Q: What does PET-OMat-S+D3(BJ) (machine-learned potential) give for Mo4S4SeTe3 (Pm)?
A: The unit cell volume is 247.8 Å³ and the number of formula units Z is 1.

Task: estimate the DFT (r2SCAN) result for Ga4NP2As (Pm).
Answer: volume of the unit cell (Z = 1) 146.3 Å³

Q: What does DFT (PBEsol) give for Al2C3N6 (R-3c)?
A: The volume of the unit cell (hexagonal axes, Z = 6) is 704.3 Å³.

Task: estimate the PET-MAD-S 1.6 (machine-learned potential) result for Ba6GaSb2 (P-62m).
Answer: unit-cell volume 379.3 Å³ and number of formula units Z 1

Task: estimate the DFT (r2SCAN) result for rock-salt HfN (Fm-3m).
Answer: volume of the unit cell (8 atoms) 92.68 Å³

Task: estimate the hybrid DFT (HSE06) result for ScPt6Cd (P4/mmm).
Answer: conventional cell volume (Z = 1) 126.4 Å³

Q: What does DFT (r2SCAN) give for LaNi3 (R-3m)?
A: The volume of the conventional unit cell (hexagonal axes) is 540.7 Å³ and the number of atoms in the cell is 36.

Q: What does DFT (PBEsol) give for In4NPAs2 (Amm2)?
A: The unit cell volume is 382.0 Å³, the number of atoms in the cell is 16 and the volume per atom is 23.88 Å³.

Task: estimate the GFN1-xTB (tight binding) result for GaAlP2 (P3m1).
Answer: unit-cell volume 263.3 Å³ and number of formula units Z 3

Task: estimate the PBEsol+D3(BJ) result for Mg3ZnO4 (Pm-3m).
Answer: unit cell volume 73.71 Å³ and number of atoms in the cell 8

Q: What does DFT (PBEsol) give for B2 GaRu (Pm-3m)?
A: The unit cell volume (2 atoms) is 26.83 Å³.

Q: What does DFT-LDA give for Al3PSb2 (P3m1)?
A: The unit cell volume (12 atoms) is 308.7 Å³.

Task: estimate the DFT-LDA result for InGaAsBi (Pmm2).
Answer: cell volume V (4 atoms) 115.9 Å³

Task: estimate the DFT (PBEsol) result for CaPt2GaPb (P4/nmm).
Answer: unit cell volume 206.6 Å³ and number of atoms in the cell 10

Task: estimate the DFT (PBEsol) result for UCr2 (Fd-3m).
Answer: volume of the conventional unit cell 343.2 Å³ and number of atoms in the cell 24

Q: What does PET-MAD-S 1.6 (machine-learned potential) give for ScAgCuGa (F-43m)?
A: The unit-cell volume (Z = 4) is 257.3 Å³.

Q: What does DFT (PBEsol) give for CaRhSn2 (Cmcm)?
A: The unit-cell volume (16 atoms) is 347.3 Å³.

Task: estimate the optB88-vdW result for Ag2SnS2Te (Imm2).
Answer: unit cell volume 339.2 Å³ and number of atoms in the cell 12

Q: What does PET-MAD-S 1.6 (machine-learned potential) give for PtCo3Al4 (P4/mmm)?
A: The unit cell volume is 96.59 Å³ and the number of atoms in the cell is 8.

Q: What does r²SCAN+rVV10 give for C12H8FN2O2V (P-1)?
A: The unit cell volume is 510.1 Å³ and the number of formula units Z is 2.

Task: estimate the PET-OMat-S (machine-learned potential) result for NbW (Cmm2).
Answer: unit-cell volume (Z = 6) 205.5 Å³ and volume per atom 17.13 Å³

Q: What does rVV10 give for ZrSnSe4 (C2/m)?
A: The unit cell volume is 321.5 Å³ and the number of atoms in the cell is 12.

Q: What does r²SCAN+U give for SrFe8In4V2O24 (P-3m1)?
A: The cell volume (Z = 1) is 478.5 Å³ and the volume per atom is 12.27 Å³.

Q: What does revPBE+D3(BJ) give for trigonal Te (P3221)?
A: The conventional cell volume is 92.11 Å³ and the number of atoms in the cell is 3.

Task: estimate the r²SCAN+rVV10 result for CaY3Te4 (Pm-3m).
Answer: unit cell volume (Z = 1) 235.4 Å³

Q: What does DFT (PBEsol) give for SnP3 (R-3m)?
A: The cell volume (hexagonal axes, 24 atoms) is 483.9 Å³ and the volume per atom is 20.16 Å³.

Q: What does HSE06+D3 give for MnHfSi2Se6 (R3)?
A: The volume of the conventional unit cell (hexagonal axes, Z = 3) is 681.9 Å³.

Task: estimate the DFT (r2SCAN) result for Sc16Pt7Ge8 (P1).
Answer: cell volume V 602.6 Å³ and number of formula units Z 1

Task: estimate the DFT (PBEsol) result for AgCu (Pm-3m).
Answer: conventional cell volume (Z = 1) 28.06 Å³

Q: What does DFT (r2SCAN) give for Ti3Cr2Ge3 (P63/mcm)?
A: The cell volume V is 241.6 Å³ and the number of formula units Z is 2.

Task: estimate the DFT (r2SCAN) result for CsYCdCl6 (P312).
Answer: unit cell volume 317.7 Å³ and number of formula units Z 1

Task: estimate the DFT (r2SCAN) result for HfAs2O7 (C2).
Answer: unit cell volume (20 atoms) 281.8 Å³